First-principles data

orthorhombic Y₃SrSe₄ [Cmmm] by r2SCAN+rVV10 → ε_2^inter(3 eV) 0.80, ε_2^inter(5 eV) 6.1
tetragonal Fe₅SiAs [P4/mmm], biaxially strained by -2% in the (001) plane by PBEsol → lowest zone-centre optic mode frequency (negative when imaginary) 117.6 cm^-1
rhombohedral ordered Cd₀.₈Zn₀.₂Te [R3m], fluorine on the tellurium site (FTe), Wyckoff position 3a (0, 0, 0.15) by HSE06 → transition level (+1/−1) above E_v 1.45 eV, transition level (+1/−1) below E_c 0.12 eV
monoclinic C₁₂H₂₀O₂ [P2₁] by r2SCAN+rVV10 → theoretical E_gap 4.80 eV